r2SCAN+rVV10 predicts that Ba2P2Se6 (P21/c) has an electron mass (at 21° from the normal to the bc plane) of 0.99 m_e, an electron mass (along b) of 1.1 m_e and an electron mass (at 21° from c) of 1.3 m_e.
r2SCAN+U predicts that ZnMnIrO6 (P-31c) has a mean Bader charge (Zn) of 1.47 e, a mean Bader charge (Mn) of 2.01 e, a mean Bader charge (Ir) of 2.25 e and a mean Bader charge (O) of -0.96 e.
r2SCAN predicts that Pr2Co3RuSi4 (P-4m2) (remark: 4f moments left out; the magnetic order is undecided) has a net moment of 0.0 μB per atom.
HSE06+D3(BJ) predicts that Bi3SbTe4Br4 (Cm) has a hole mass (harmonic mean over directions) of 0.808 m_e, a shear modulus (Hill average) of 10.76 GPa, a Young's modulus (Hill average) of 27.91 GPa, a highest zone-centre vibration of the computed cell of 177.4 cm⁻¹, an energy of mixing from SbTeBr and BiTeBr in the P21/m structure of -1.051 meV/atom and a Poisson's ratio (Hill average) of 0.296.
r2SCAN+rVV10 gives Bi2S6O21 (P-1) an elastic constant (C24) of -3.7 GPa, an elastic constant (C25) of -5.9 GPa, an elastic constant (C26) of 6.8 GPa, an elastic constant (C34) of -4.4 GPa, an elastic constant (C35) of -8.3 GPa and an elastic constant (C36) of -2.5 GPa.
r2SCAN predicts that ScInN2 (P2/m) has a mean distance from the In site to its 6 nearest neighbours of 2.320 Å.
r2SCAN+rVV10 gives Y6Si2SbSe3 (C2/m) an electrons per atom (filled shells, Sb 5p) of 3.9, a band centre from the Fermi level (filled shells, Sb 5p) of -2.69 eV, an electrons per atom (filled shells, Se 4p) of 4.7 and a band centre from the Fermi level (filled shells, Se 4p) of -4.46 eV.
r2SCAN predicts that HfMnP (Pnma) has a mean Bader charge (Hf) of 1.52 e, a mean Bader charge (Mn) of 0.19 e and a mean Bader charge (P) of -1.71 e.
r2SCAN gives V12ZnSn3 (Pmmm) an electrons per atom (filled shells, V 3d) of 4.0, a band centre from the Fermi level (filled shells, V 3d) of -1.50 eV, an electrons per atom (filled shells, Zn 3d) of 9.9, a band centre from the Fermi level (filled shells, Zn 3d) of -7.04 eV, an electrons per atom (filled shells, Sn 5s) of 1.3 and a band centre from the Fermi level (filled shells, Sn 5s) of -8.64 eV.
EAM (force field) predicts that Ta3Pd2 (I4/mmm) ((100) plane strained biaxially by +3%) has an energy relative to the unstrained cell of 11.49 meV/atom and a mean in-plane stress, positive in tension of 3.540 GPa.
HSE06 predicts that Zr substituting for Hf complexed with a Hf vacancy defect in monoclinic HfO2 (remark: Zr_Hf–v_Hf(-4) may not be converged; shallow levels aren't counted) has a lowest stable charge of -4 e.
r2SCAN predicts that Sr3In11 (Immm) has a wavelength (dip in reflectance) of 690 nm and a reflectance (dip in reflectance) of 64 %.